With PBEsol, we obtain for Sc₂TiRh₃ (P4/mmm, No. 123) a density of electronic states g(E) within roughly 0.2 eV on either side of the Fermi level of 0.710 states/eV per atom, a Drude ħω_p (rms average over x, y and z) of 4.504 eV, an ab-plane unscreened plasma frequency of 4.082 eV, a c-axis Drude plasma frequency of 5.247 eV, an orientation-averaged ρλ product of 10.33 10⁻¹⁶ Ω m² and a resistivity–mean free path product in the basal plane of 11.82 10⁻¹⁶ Ω m². With GAM, we obtain for Cu₆AuSn (P6̄m2, No. 187) a density of electronic states g(E) within roughly 0.2 eV on either side of the Fermi level of 0.318 states/eV per atom.